Calculated properties

Ba3SnP3 [P21/c], (010) surface, ending in Ba over P, from the bulk band edges by HSE06 → surface ionization potential 2.7 eV
orthorhombic-I ZrO2 [Pbca], (011) surface, ending in Zr over 2 O, from the bulk band edges by HSE06 → surface ionization potential 7.2 eV
Cs2Mn3Te4 (011) [Ibam, no. 72], top layer Mn, then Te, from the bulk band edges by HSE06 → surface ionization potential 5.9 eV
Mg2HgTe2Se [Cmc21], (110) surface by r2SCAN+rVV10 → surface ionization potential 6.0 eV
LaY(AsO4)2 (101) [I-4, no. 82], top layer Y, then O, from the bulk band edges by r2SCAN → surface ionization potential 6.6 eV
InSnSe3 [P-1], (001) surface, 7.2 Å film by HSE06 → surface ionization potential 5.5 eV
SrV2O5 (001) [Pmmn, no. 59], top layer 2 O, then Sr, from the bulk band edges by r2SCAN+U → surface ionization potential 4.5 eV
chalcopyrite ZnSiSb2 (110), d_slab = 8.5 Å by r2SCAN → surface ionization potential 4.8 eV
InGa2Sb3 (010) [Cc, no. 9], top layer InGaSb, then Sb, from the bulk band edges by r2SCAN+rVV10 → surface ionization potential 4.6 eV
Cu4TiTe4 [I-42m], (101) surface, ending in half a plane of Cu over Te, from the bulk band edges by HSE06 → surface ionization potential 5.1 eV
HfZr2N4 (201) [Pnma, no. 62] by r2SCAN → surface ionization potential 5.0 eV
stannite Cu2ZnSiTe4 (101) [I-42m, no. 121], top layer a half-occupied layer of Zn, then Te, from the bulk band edges by r2SCAN+rVV10 → surface ionization potential 4.8 eV
melilite-type Ba2MgGe2O7 (100), top layer O, then Ba, from the bulk band edges by HSE06 → surface ionization potential 7.9 eV
CuBiSF2 (110) [Cmcm, no. 63], d_slab = 11.0 Å by AM05 → surface ionization potential 5.5 eV
Na3MgHP2O8 (010) [P-1, no. 2], top layer a half-occupied layer of NaMg, then 2 O, from the bulk band edges by r2SCAN → surface ionization potential 6.0 eV
Sn3SeTe2 (11-20) [P-3m1, no. 164], d_slab = 4.4 Å by HSE06 → surface ionization potential 5.0 eV
ordered In0.75Ga0.25Sb (101) [I-42m, no. 121], top layer a half-occupied layer of Sb, then In, from the bulk band edges by r2SCAN+rVV10 → surface ionization potential 4.6 eV
BaAg6F12 (01-12) [R-3m, no. 166], top layer 2 F (out of AgF2), then Ag (out of AgF2) and 2 F, from the bulk band edges by r2SCAN → surface ionization potential 6.6 eV
CdZn4Se5 [I-4m2], (100) surface, ending in CdZn4Se5 over CdZn4Se5, from the bulk band edges by r2SCAN → surface ionization potential 5.9 eV
Ba2InTaO6 [Fm-3m], (100) surface, ending in InTaO4 over O, from the bulk band edges by r2SCAN → surface ionization potential 6.2 eV
HfSn2S2Se4, sheet by r2SCAN+rVV10 → ionization potential 6.2 eV
In5PAs4 [Imm2], (100) surface, 6.4 Å film by PBEsol → surface ionization potential 5.0 eV
gallium orthotantalate (111) [C2/m, no. 12], top layer O, then TaO and Ga, from the bulk band edges by r2SCAN → surface ionization potential 7.6 eV
skutterudite IrP3 [Im-3], (310) surface, ending in P over 2 P, 2 P (out of 3 P) and 2 Ir, from the bulk band edges by HSE06 → surface ionization potential 4.7 eV